Task: estimate the r2SCAN+U+rVV10 result for CaInVCl₆ (space group P312).
Answer: EFG V_zz (Cl) 8.79 ×10²¹ V/m², Cl-site field-gradient asymmetry parameter 0.55, magnitude of the Cl quadrupole coupling constant 17.4 MHz and position of the highest-frequency peak in the chlorine NQR spectrum 9.12 MHz

Q: What does r2SCAN give for LaRhZnGe₂ (space group I4̄m2)?
A: The EFG V_zz (Zn) is -0.15 ×10²¹ V/m², the Zn-site field-gradient asymmetry parameter is 0.00, the magnitude of the Zn quadrupole coupling constant is 0.449 MHz, the position of the highest-frequency peak in the zinc NQR spectrum is 0.135 MHz, the EFG V_zz (Ge) is 7.25 ×10²¹ V/m² and the Ge-site field-gradient asymmetry parameter is 0.57.

Q: What does r2SCAN give for La₂ScS₃ (space group P3̄m1)?
A: The EFG V_zz (La) is -3.66 ×10²¹ V/m², the La-site field-gradient asymmetry parameter is 0.00, the magnitude of the La quadrupole coupling constant is 18.2 MHz, the position of the highest-frequency peak in the lanthanum NQR spectrum is 3.90 MHz, the EFG V_zz (Sc) is 0.19 ×10²¹ V/m² and the Sc-site field-gradient asymmetry parameter is 0.00.

Task: estimate the r2SCAN+rVV10 result for C₆H₄ClNO₃ (space group P2₁/c).
Answer: EFG V_zz (N) -3.48 ×10²¹ V/m², N-site field-gradient asymmetry parameter 0.84, magnitude of the N quadrupole coupling constant 1.72 MHz, position of the highest-frequency peak in the nitrogen NQR spectrum 1.65 MHz, EFG V_zz (Cl) 36.4 ×10²¹ V/m² and Cl-site field-gradient asymmetry parameter 0.14

Task: estimate the r2SCAN+rVV10 result for BaCuAgSb₂ (space group I4̄m2).
Answer: EFG V_zz (Ba) 0.76 ×10²¹ V/m², Ba-site field-gradient asymmetry parameter 0.00, magnitude of the Ba quadrupole coupling constant 4.31 MHz, position of the highest-frequency peak in the barium NQR spectrum 2.15 MHz, EFG V_zz (Cu) -0.66 ×10²¹ V/m² and Cu-site field-gradient asymmetry parameter 0.00

Q: What does r2SCAN give for Mg₄AuSn (space group R3̄m)?
A: The EFG V_zz (Sn) is 12.2 ×10²¹ V/m² and the Sn-site field-gradient asymmetry parameter is 0.00.

Q: What does r2SCAN give for Ba₂Nb₅O₉ (space group P4/mmm)?
A: The EFG V_zz (Ba) is -0.57 ×10²¹ V/m², the Ba-site field-gradient asymmetry parameter is 0.00, the magnitude of the Ba quadrupole coupling constant is 3.27 MHz and the position of the highest-frequency peak in the barium NQR spectrum is 1.63 MHz.

Q: What does r2SCAN give for Y₂In (space group P6₃/mmc)?
A: The EFG V_zz (In) is 2.43 ×10²¹ V/m², the In-site field-gradient asymmetry parameter is 0.00, the magnitude of the In quadrupole coupling constant is 45.4 MHz and the position of the highest-frequency peak in the indium NQR spectrum is 7.56 MHz.

Q: What does r2SCAN give for Cu₆GaO₈Cl (space group Fm3̄m)?
A: The EFG V_zz (Cu) is -7.11 ×10²¹ V/m², the Cu-site field-gradient asymmetry parameter is 0.12, the magnitude of the Cu quadrupole coupling constant is 37.8 MHz, the position of the highest-frequency peak in the copper NQR spectrum is 19.0 MHz, the EFG V_zz (Ga) is 3.57 ×10²¹ V/m² and the Ga-site field-gradient asymmetry parameter is 0.77.

Task: estimate the r2SCAN+U+rVV10 result for CrF₅ (space group C2/c).
Answer: EFG V_zz (Cr) -12.0 ×10²¹ V/m², Cr-site field-gradient asymmetry parameter 0.23, magnitude of the Cr quadrupole coupling constant 43.5 MHz and position of the highest-frequency peak in the chromium NQR spectrum 21.9 MHz

Q: What does r2SCAN give for Ba₂PbB₆O₁₂ (space group R3̄c)?
A: The EFG V_zz (Ba) is 10.3 ×10²¹ V/m², the Ba-site field-gradient asymmetry parameter is 0.00, the magnitude of the Ba quadrupole coupling constant is 58.8 MHz, the position of the highest-frequency peak in the barium NQR spectrum is 29.4 MHz, the EFG V_zz (Pb) is -15.8 ×10²¹ V/m² and the Pb-site field-gradient asymmetry parameter is 0.00.

Q: What does r2SCAN give for La₂Ni₃AuGa₄ (space group P4̄m2)?
A: The EFG V_zz (La) is 4.44 ×10²¹ V/m², the La-site field-gradient asymmetry parameter is 0.05, the magnitude of the La quadrupole coupling constant is 22.1 MHz and the position of the highest-frequency peak in the lanthanum NQR spectrum is 4.74 MHz.

Task: estimate the r2SCAN result for Rb₅SbO₅ (space group C2/c).
Answer: EFG V_zz (Sb) -3.36 ×10²¹ V/m², Sb-site field-gradient asymmetry parameter 0.65, magnitude of the Sb quadrupole coupling constant 44.1 MHz and position of the highest-frequency peak in the antimony NQR spectrum 12.4 MHz

Q: What does r2SCAN+U give for RbNpWO₆ (space group Imma)?
A: The EFG V_zz (Rb) is -0.26 ×10²¹ V/m², the Rb-site field-gradient asymmetry parameter is 0.53, the magnitude of the Rb quadrupole coupling constant is 0.851 MHz, the position of the highest-frequency peak in the rubidium NQR spectrum is 0.445 MHz, the EFG V_zz (W) is 9.22 ×10²¹ V/m² and the W-site field-gradient asymmetry parameter is 0.02.

Task: estimate the r2SCAN+U result for Ba₄CaCu₂Cr₄F₂₈ (space group C2).
Answer: EFG V_zz (Ca) 2.22 ×10²¹ V/m², Ca-site field-gradient asymmetry parameter 0.60, magnitude of the Ca quadrupole coupling constant 2.19 MHz, position of the highest-frequency peak in the calcium NQR spectrum 0.452 MHz, EFG V_zz (Cu) -18.1 ×10²¹ V/m² and Cu-site field-gradient asymmetry parameter 0.74

Task: estimate the r2SCAN+U result for TiV₂O₄ (space group Fd3̄m).
Answer: EFG V_zz (Ti) 0.84 ×10²¹ V/m², Ti-site field-gradient asymmetry parameter 0.11, magnitude of the Ti quadrupole coupling constant 5.03 MHz, position of the highest-frequency peak in the titanium NQR spectrum 1.08 MHz, EFG V_zz (V) -0.083 ×10²¹ V/m² and V-site field-gradient asymmetry parameter 0.64